Simulation summary

We ran r2SCAN on a chlorine interstitial (Cl_i) in tetragonal Nb4N5 (No. 87) and found that its Cl binding energy (one added atom) is -4.53 eV, its change in cell volume induced by one extra chlorine atom is 9.0 Å^3 and its Δμ_tot of the cell upon incorporation of a single Cl atom is 0.00 μB.
We ran r2SCAN on orthorhombic Ba4RhSbO8 (No. 65) and found that its rate of change of the band gap with pressure is 26.6 meV/GPa, its calculated hydrostatic deformation potential of the gap (dE_g/dlnV) is -2.99 eV, its calculated logarithmic volume derivative of the minimum direct bandgap is -1.95 eV and its bulk modulus B is 112 GPa.
When monoclinic C5H3CuN5O2 (No. 15) is calculated with r²SCAN+rVV10, the electron effective mass m* (in-plane) is 30 m_e, the electron DOS effective mass is 16 m_e, the CB effective density of states at room temperature is 1.6e+21 cm^-3, the ΔE to next CB (same spin) is 0.00 eV, the effective mass of a hole (m*_h) is 22 m_e and the in-plane hole effective mass m*_h,∥ is 15 m_e.
We ran r²SCAN+rVV10 on amorphous In-Mg-O (cation ratio In:Mg = 82:18) (remark: a learned potential made the glass) and found that its average In Born effective charge Z* is 3.21 e, its average Mg Born effective charge Z* is 2.09 e and its average O Born effective charge Z* is -2.13 e.
We ran OFR2 on GaTaO4 (Pnc2) and found that its calculated direct gap E_g,dir is 3.706 eV.
When orthorhombic MgCu5Al7 (No. 44) is calculated with r2SCAN, the wavelength of the dip in reflectivity is 650 nm and the dip reflectance is 66 %.
When monoclinic Na2CdGeSe4 (No. 5) is calculated with r²SCAN + SOC, the r²SCAN energy gap with spin-orbit interaction is 1.96 eV.
We ran DD-r²SCANH on NaAgSe (Cmme) (on the lattice of NaAgS) and found that its calculated direct gap E_g,dir is 3.657 eV.